Computed values

Crystal  Space group  Case  Method  Remark  Result
PdZrF₆  R3̄, #148  -  DFT-r2SCAN  -  formation energy -3.02 eV per atom
HfNb₂Sb(001) slab  Cmcm, #63  3.6 Å film  r2SCAN+SOC  -  density of states within about 0.2 eV of the Fermi level 1.142 states/eV per atom
ScHfTaO6  P42nm  -  DFT-PBEsol  -  bulk modulus 213 GPa
La₂Ru₂Ga₂C  C2/m, #12  -  DFT-r2SCAN  -  states at the Fermi level per eV per atom of its element (La 5d) 0.51; states at the Fermi level per eV per atom of its element (La 4f) 0.056; states at the Fermi level per eV per atom of its element (Ru 4d) 0.41; states at the Fermi level per eV per atom of its element (Ga 4s) 0.025; states at the Fermi level per eV per atom of its element (Ga 4p) 0.34; states at the Fermi level per eV per atom of its element (C 2p) 0.19
BaMoSe₃  Pm3̄m, #221  -  DFT-r2SCAN  -  bulk modulus 77 GPa
Ba8Rh2Pd  C2/m  -  DFT-r2SCAN  -  cohesive energy 3.09 eV/atom; density 4.55 g/cm³
Y₃Pt₇Cu₂  R3̄m, #166  -  DFT-r2SCAN  -  interband ε2 (0.5 eV) 74; interband ε2 (0.75 eV) 57; interband ε2 (1 eV) 48; interband ε2 (1.25 eV) 42; interband ε2 (1.5 eV) 34; interband ε2 (2 eV) 22
MgTa₃C  Pm3̄m, #221  -  r2SCAN+SOC  -  density of states within about 0.2 eV of the Fermi level 0.891 states/eV per atom
Sc₂GaAlN₄  C2/m, #12  at 8 GPa  DD-r2SCANH  -  calculated band gap 2.31 eV
YScCr₂O₆  R3, #146  -  r2SCAN+U and HSE06  -  static dielectric constant 14.2
LuGaTeO₆  P312, #149  -  DFT-r2SCAN  -  mean electron effective mass 0.44 electron masses
C₃H₁₀Br₃NSn  P2₁, #4  -  r2SCAN+rVV10  -  gap slope with pressure -269 meV/GPa; calculated gap slope with log volume 2.90 eV; calculated least direct gap slope with log volume 2.90 eV; hydrostatic bulk modulus 10.8 GPa
K2RbPS4  I-42m  -  r2SCAN+SOC  -  calculated band gap 3.02 eV
tetragonal BiOCl  P4/nmm, #129  at 600 K  r2SCAN+rVV10  -  lattice thermal conductivity within one 100 nm grain (a) 2.3 W/(m K); lattice thermal conductivity within one 100 nm grain (b) 2.3 W/(m K); lattice thermal conductivity within one 100 nm grain (c) 0.56 W/(m K)
Ni2Cu6Au  R-3m  -  DFT-r2SCAN  -  interband ε2 (3 eV) 8.6; interband ε2 (5 eV) 5.2
Ce₂Fe₁₂P₇  P6̄, #174  -  DFT-r2SCAN  -  electrons per atom (filled shells, P 3p) 3.7; band centre from the Fermi level (filled shells, P 3p) -4.96 eV
NiPd4Au2  Cmmm  -  DFT-r2SCAN  -  states at the Fermi level per eV per atom of its element (Ni 3d) 0.93; states at the Fermi level per eV per atom of its element (Pd 4d) 0.58; states at the Fermi level per eV per atom of its element (Au 5d) 0.097
Na₃Sr₃AsSb₂  P6̄2m, #189  -  rVV10  -  bulk modulus 32 GPa
Y₅InGa₂  I4/mcm, #140  -  DFT-r2SCAN  metallic, and in good metals electrons carry most of the heat  bulk over shear modulus 1.55; longitudinal sound speed 4.57 km/s; transverse sound speed 2.69 km/s; mean sound speed 2.98 km/s; Debye temperature 295 K; minimum lattice thermal conductivity 0.61 W/(m K)
Ba₄CaCl₁₀  R3̄m, #166  -  r2SCAN+rVV10 shifted to the HSE06 gap  -  refractive index at long wavelengths 1.71; electronic permittivity 2.91; refractive index at 589 nm 1.73; birefringence at long wavelengths 0.001; birefringence at 589 nm 0.001; Abbe number 47
Sr₂FeNbO₆  Fm3̄m, #225  -  r2SCAN+U  -  nearest neighbours (Nb–O) 1.98 Å; nearest neighbours (Fe–O) 2.00 Å; nearest neighbours (Sr–O) 2.81 Å
Ca₈Bi₅As  I4̄, #82  -  r2SCAN+rVV10  -  states at the Fermi level per eV per atom of its element (Ca 3d) 0.28; states at the Fermi level per eV per atom of its element (Bi 6s) 0.006; states at the Fermi level per eV per atom of its element (Bi 6p) 1.16; states at the Fermi level per eV per atom of its element (As 4s) 0.005; states at the Fermi level per eV per atom of its element (As 4p) 0.32
MgO  Fm3̄m, #225  Al substituting for Mg next to B substituting for Mg  PBE0  Al_Mg–B_Mg can rearrange into a lower defect  binding energy (positive if they attract) (Al_Mg(+1) + B_Mg(+1) → Al_Mg–B_Mg(+2)) -0.01 eV; binding energy (positive if they attract) (Al_Mg(+1) + B_Mg(0) → Al_Mg–B_Mg(+1)) 0.25 eV
Ca2Ag5Al5  Pmmm  -  DFT-r2SCAN  -  bulk modulus 80 GPa
NaCoNbSe₃  P2₁/m, #11  -  r2SCAN shifted to the HSE06 gap  -  refractive index at 589 nm (along b) 3.04; refractive index at 589 nm (at 22° from a) 2.79; refractive index at 589 nm (at 42° from c) 4.31
Ca₂Cu₃O₅  Cmmm, #65  -  Boltzmann equation in r2SCAN+U  -  share of the lattice thermal conductivity that is tunnelling between modes at 300 K by the Boltzmann equation in r2SCAN+U 11.79 %; mean width of the phonons, as a share of their frequency, at 300 K by the Boltzmann equation in r2SCAN+U 3.60 %
Zr5Ge2Sb2  P21/c  no spin  r2SCAN+rVV10  -  formation energy -0.92 eV per atom
C₁₃H₁₀FNO  P2₁, #4  -  DFT-HSE06  -  calculated least direct gap 3.77 eV; calculated band gap with spin-orbit coupling 3.60 eV
68.4SiO₂·24.3Y₂O₃·7.2Al₂O₃ glass  -  -  r2SCAN+rVV10  a learned potential made the glass  harmonic heat capacity (500 K) 0.726 J/(g K); harmonic heat capacity (600 K) 0.763 J/(g K)
Na₃OsCl₈  C222, #21  -  r2SCAN+rVV10  -  electron density of states mass 7.5 m_e; effective density of conduction states at 300 K 5.2e+20 per cm³; distance to the next conduction band of its spin 0.00 eV; hole mass 2.5 m_e; hole density of states mass 9.1 m_e; effective density of valence states at 300 K 6.9e+20 per cm³
NiRuZnAl  Pmmm, #47  -  DFT-r2SCAN  -  volume 12.5 Å³ per atom
KAlH₄  P4/mmm, #123  -  DFT-r2SCAN  -  shear modulus 22 GPa; Young's modulus 54 GPa